First-principles data

- LaIn$_4$SnS$_8$ (R3m): r2SCAN+rVV10 ε$_2$^inter(3 eV) 3.4, ε$_2$^inter(5 eV) 8.1
- Y$_2$Sc$_2$Sn$_2$C (I4/mmm): DFT (r2SCAN) ε$_2$^inter(0.5 eV) 21, ε$_2$^inter(0.75 eV) 18, ε$_2$^inter(1 eV) 20, ε$_2$^inter(1.25 eV) 17, ε$_2$^inter(1.5 eV) 18, ε$_2$^inter(2 eV) 20
- ScZrGa$_4$ (Immm): DFT (r2SCAN) ε$_2$^inter(3 eV) 21, ε$_2$^inter(5 eV) 14
- SrPtCuSb$_2$ (P4/nmm): DFT (r2SCAN) ε$_2$^inter(0.5 eV) 56, ε$_2$^inter(0.75 eV) 36, ε$_2$^inter(1 eV) 21, ε$_2$^inter(1.25 eV) 16, ε$_2$^inter(1.5 eV) 14, ε$_2$^inter(2 eV) 7.1
- Zr$_8$O$_3$N$_2$ (C2/m): DFT (r2SCAN) ε$_2$^inter(0.5 eV) 52, ε$_2$^inter(0.75 eV) 38, ε$_2$^inter(1 eV) 27, ε$_2$^inter(1.25 eV) 22, ε$_2$^inter(1.5 eV) 19, ε$_2$^inter(2 eV) 17
- trigonal AcGe2LiPd2 (P-3m1): DFT (r2SCAN) ε$_2$^inter(0.5 eV) 40, ε$_2$^inter(0.75 eV) 37, ε$_2$^inter(1 eV) 23, ε$_2$^inter(1.25 eV) 13, ε$_2$^inter(1.5 eV) 13, ε$_2$^inter(2 eV) 14
- Ca3In (P63/mmc): DFT (r2SCAN) ε$_2$^inter(3 eV) 6.1, ε$_2$^inter(5 eV) 5.3
- Ba$_2$Sc$_2$Bi$_2$As (I4/mmm): r2SCAN+rVV10 ε$_2$^inter(0.5 eV) 21, ε$_2$^inter(0.75 eV) 7.9, ε$_2$^inter(1 eV) 6.7, ε$_2$^inter(1.25 eV) 9.4, ε$_2$^inter(1.5 eV) 7.8, ε$_2$^inter(2 eV) 12